First-principles data

MnS2 in P-3m1 by r2SCAN+rVV10 => conventional cell volume (3 atoms) 54.96 Å³
CaScP in P4/nmm by r2SCAN+rVV10 => conventional cell volume 130.9 Å³, number of formula units Z 2, volume per atom 21.82 Å³